DFT results

r²SCAN+rVV10 predicts that trigonal RbNi₂AlO₆ (rubidium nickel aluminum oxide) (space group #162) has a ρ_calc of 4.03 g/cm^3, a decomposition energy (negative if stable) of -21 meV atom⁻¹ and an energy of cohesion of 4.93 eV atom⁻¹. DFT-PBE gives vacancy-ordered double perovskite rubidium hexachlorotellurate(IV) a unit cell dimension a of 10.48 Å. Measurements on Rb2TeCl6 (Fm-3m) find a = 10.25 Å (K2PtCl6 type (J1_1)). DFT (r2SCAN) gives VZr2N3 (space group I4/mmm) an average DOS within approximately ±0.2 eV of the Fermi level of 0.338 states/eV per atom, a spin polarization around the Fermi energy of 34.48 % and a highest spin moment of any atom of 2.104 Bohr magnetons. DFT (r2SCAN) predicts that hexagonal SrSb (strontium antimonide) (space group #194) has a flat-surface solar absorptance of 58 %, a Q_LSP (−ε′/ε″) at 555 nm of 0.00, a reflectance (555 nm) of 38 %, a polarization contrast in reflectance at 555 nm of 37 points and a ratio of the second-largest to the largest principal plasma energy of 0.13. DFT (r2SCAN) gives tetragonal Cs₄N₉Br (space group #127) a magnetic moment per atom of 0.00 μB per atom. DFT (r2SCAN) gives the (11-20) surface of SrCa4S5 (space group R-3m) (6.1 Å film) a valence band maximum below the vacuum level of 4.12 eV. DFT (r2SCAN) predicts that tetragonal niobium(II) sulfide (NbS) (space group #109) has a calculated electronic band gap of 0.00 eV. a fit to the RPA's screening (on r²SCAN's bands) predicts that tetragonal K₄TeO₅ (space group #79) has a screening wave vector of 1.37 Å⁻¹.